r2SCAN+rVV10 gives TiSnTaS6 (P3m1) a volume of the unit cell of 185.5 Å³, a number of formula units Z of 1 and a volume per atom of 20.61 Å³.

rev-vdW-DF2 predicts that PbSnTe2 (P21/m) (remark: doubtful: it relaxed to a cell whose proportions differ from the given one's by over 8%) has a unit cell volume (Z = 2) of 267.4 Å³.